Simulation summary

r2SCAN+rVV10 run on YOBr/arsenene heterobilayer finished: E_bind = 10.5 meV Å⁻², vdW gap width = 3.61 angstrom, interface dipole potential step = -0.123 eV
r2SCAN+rVV10 run on WS2/GaSe heterobilayer finished: E_bind = 14.82 meV Å⁻², vdW gap width = 3.518 angstrom, interface dipole potential step = 0.049 eV
r2SCAN+rVV10 run on PdSe2/WSeS heterobilayer finished: E_bind = 15.79 meV Å⁻², vdW gap width = 3.308 angstrom, interface dipole potential step = -0.008 eV
r2SCAN+rVV10 run on Mo0.25W0.75S2 on ZrSeS finished: E_bind = 15.78 meV Å⁻², vdW gap width = 3.317 angstrom, interface dipole potential step = -0.059 eV
r2SCAN+rVV10 run on HfS2 on SnSb2Te4 (remark: unreliable, as it has next to no gap) finished: E_bind = 14.2 meV Å⁻², vdW gap width = 3.46 angstrom, interface dipole potential step = 0.244 eV
r2SCAN+rVV10 run on WSSe/WSeTe heterobilayer finished: E_bind = 17.9 meV Å⁻², vdW gap width = 3.78 angstrom, interface dipole potential step = 0.0220 eV
r2SCAN+rVV10 run on Bi2Te2Se/ZrS3 heterobilayer finished: E_bind = 14.99 meV Å⁻², vdW gap width = 3.511 angstrom
r2SCAN+rVV10 run on GaS/WTeS heterobilayer finished: E_bind = 15.22 meV Å⁻², vdW gap width = 3.425 angstrom, interface dipole potential step = -0.066 eV
r2SCAN+rVV10 run on MgI2 on ZrS2 finished: E_bind = 11.0 meV Å⁻², vdW gap width = 3.53 angstrom, interface dipole potential step = -0.129 eV
r2SCAN+rVV10 run on InOBr/PdSe2 heterobilayer finished: E_bind = 10.5 meV Å⁻², vdW gap width = 3.37 angstrom, interface dipole potential step = -0.0578 eV
r2SCAN+rVV10 run on GaSe/WSe2 heterobilayer finished: E_bind = 14.6 meV Å⁻², vdW gap width = 3.61 angstrom, interface dipole potential step = -0.0104 eV
r2SCAN+rVV10 run on BN/ZrNCl heterobilayer finished: E_bind = 14.6 meV Å⁻², vdW gap width = 3.39 angstrom, interface dipole potential step = -0.0282 eV
r2SCAN+rVV10 run on Mo0.5W0.5Se2/MoS2 heterobilayer finished: E_bind = 17.6 meV Å⁻², vdW gap width = 3.49 angstrom, interface dipole potential step = -0.0339 eV
r2SCAN+rVV10 run on In2Se3-tet on HfS2 finished: E_bind = 13.0 meV Å⁻², vdW gap width = 3.37 angstrom, interface dipole potential step = -0.102 eV
r2SCAN+rVV10 run on WSTe on WSeS finished: E_bind = 18.30 meV Å⁻², vdW gap width = 3.646 angstrom, interface dipole potential step = -0.121 eV